First-principles data

According to r2SCAN, CuCoBa2N (P4/mmm, #123) has a field gradient Vzz (Ba) of -25.3 ×10²¹ V/m², a field gradient's asymmetry (Ba) of 0.58, a quadrupole coupling size (Ba) of 145 MHz, a highest NQR line (Ba) of 76.2 MHz, a field gradient Vzz (Co) of -1.05 ×10²¹ V/m² and a field gradient's asymmetry (Co) of 0.00.
According to r2SCAN+rVV10, KRbGeSe2S (C2/m, #12) has a field gradient Vzz (S) of -14.7 ×10²¹ V/m², a field gradient's asymmetry (S) of 0.48, a quadrupole coupling size (S) of 24.6 MHz and a highest NQR line (S) of 12.8 MHz.
At the r2SCAN level, Sn2Ag3Mg (Cmcm, #63) shows a field gradient Vzz (Mg) of -1.27 ×10²¹ V/m², a field gradient's asymmetry (Mg) of 0.52, a quadrupole coupling size (Mg) of 6.10 MHz, a highest NQR line (Mg) of 1.75 MHz, a field gradient Vzz (Sn) of -8.65 ×10²¹ V/m² and a field gradient's asymmetry (Sn) of 0.94.
According to r2SCAN+U+rVV10, RhCuKBr6 (C2, #5) has a field gradient Vzz (K) of -1.30 ×10²¹ V/m², a field gradient's asymmetry (K) of 0.04, a quadrupole coupling size (K) of 1.90 MHz, a highest NQR line (K) of 0.949 MHz, a field gradient Vzz (Cu) of -15.7 ×10²¹ V/m² and a field gradient's asymmetry (Cu) of 0.02.
According to r2SCAN, Na2Li3AuO4 (C2/m) has a field gradient Vzz (Na) of -2.16 ×10²¹ V/m², a field gradient's asymmetry (Na) of 0.26, a quadrupole coupling size (Na) of 5.44 MHz, a highest NQR line (Na) of 2.75 MHz, a field gradient Vzz (O) of 13.1 ×10²¹ V/m² and a field gradient's asymmetry (O) of 0.15.
According to r2SCAN, In5CdLa2 (I4/mmm, #139) has a field gradient Vzz (La) of 0.31 ×10²¹ V/m², a field gradient's asymmetry (La) of 0.98, a quadrupole coupling size (La) of 1.57 MHz, a highest NQR line (La) of 0.302 MHz, a field gradient Vzz (Cd) of 4.31 ×10²¹ V/m² and a field gradient's asymmetry (Cd) of 0.00.
At the r2SCAN+rVV10 level, NaScGa2Cl6 (P21/c) shows a field gradient Vzz (Na) of 0.25 ×10²¹ V/m², a field gradient's asymmetry (Na) of 0.15, a quadrupole coupling size (Na) of 0.629 MHz, a highest NQR line (Na) of 0.316 MHz, a field gradient Vzz (Sc) of -0.44 ×10²¹ V/m² and a field gradient's asymmetry (Sc) of 0.67.
According to r2SCAN+rVV10, Tl3YSb2Se6 (C2/m) has a field gradient Vzz (Y) of 1.70 ×10²¹ V/m², a field gradient's asymmetry (Y) of 0.27, a field gradient Vzz (Sb) of -1.73 ×10²¹ V/m², a field gradient's asymmetry (Sb) of 0.09, a quadrupole coupling size (Sb) of 22.7 MHz and a highest NQR line (Sb) of 6.80 MHz.
At the r2SCAN level, FeLaGe (P4/nmm, #129) shows a field gradient Vzz (Ge) of 1.75 ×10²¹ V/m², a field gradient's asymmetry (Ge) of 0.07, a quadrupole coupling size (Ge) of 8.28 MHz and a highest NQR line (Ge) of 1.38 MHz.
At the r2SCAN level, InAgMg (I4mm, #107) shows a field gradient Vzz (Mg) of -0.78 ×10²¹ V/m², a field gradient's asymmetry (Mg) of 0.00, a quadrupole coupling size (Mg) of 3.74 MHz, a highest NQR line (Mg) of 1.12 MHz, a field gradient Vzz (Ag) of -4.71 ×10²¹ V/m² and a field gradient's asymmetry (Ag) of 0.00.
At the r2SCAN level, HfTe (I41md) shows a field gradient Vzz (Hf) of 3.25 ×10²¹ V/m², a field gradient's asymmetry (Hf) of 0.04, a quadrupole coupling size (Hf) of 265 MHz, a highest NQR line (Hf) of 56.8 MHz, a field gradient Vzz (Te) of 3.52 ×10²¹ V/m² and a field gradient's asymmetry (Te) of 0.74.
According to r2SCAN, Co2CaN2 (I4/mcm, #140) has a field gradient Vzz (Ca) of 0.50 ×10²¹ V/m², a field gradient's asymmetry (Ca) of 0.00, a quadrupole coupling size (Ca) of 0.496 MHz, a highest NQR line (Ca) of 0.106 MHz, a field gradient Vzz (Co) of -3.29 ×10²¹ V/m² and a field gradient's asymmetry (Co) of 0.60.
At the r2SCAN level, Sn3Ga4InBa2 (P-4m2, #115) shows a field gradient Vzz (Ba) of 0.66 ×10²¹ V/m², a field gradient's asymmetry (Ba) of 0.05, a quadrupole coupling size (Ba) of 3.75 MHz, a highest NQR line (Ba) of 1.87 MHz, a field gradient Vzz (In) of -8.65 ×10²¹ V/m² and a field gradient's asymmetry (In) of 0.00.
According to r2SCAN, Al4Rh5V (P4/mmm, #123) has a field gradient Vzz (V) of 1.21 ×10²¹ V/m², a field gradient's asymmetry (V) of 0.04, a quadrupole coupling size (V) of 1.52 MHz and a highest NQR line (V) of 0.325 MHz.
According to r2SCAN, GaAuLa (P-6m2, #187) has a field gradient Vzz (Ga) of 7.76 ×10²¹ V/m², a field gradient's asymmetry (Ga) of 0.00, a quadrupole coupling size (Ga) of 32.1 MHz and a highest NQR line (Ga) of 16.0 MHz.
According to r2SCAN+rVV10, La4Bi2N (I4/mmm) has a field gradient Vzz (Bi) of -10.5 ×10²¹ V/m², a field gradient's asymmetry (Bi) of 0.00, a quadrupole coupling size (Bi) of 108 MHz, a highest NQR line (Bi) of 17.9 MHz, a field gradient Vzz (N) of 4.51 ×10²¹ V/m² and a field gradient's asymmetry (N) of 0.00.